r²SCAN run on B2 YRh (Pm-3m) finished: λ_e-ph = 0.10, relative contribution of the three lowest phonon branches to λ = 64 %, superconducting T_c = 0.00 K, anisotropic superconducting transition temperature = 0.00 K, γ (with electron-phonon mass enhancement) = 2.4 mJ/(K² mol of formula units), spin-summed Fermi-level DOS = 0.46 per eV per atom
r²SCAN+rVV10 run on Fd-3m YIr2(111) on Pnma FeB(001) finished: W_sep = 3.87 J/m2, shortest interfacial contact distance = 2.08 Å, contact potential across the interface = -1.16 eV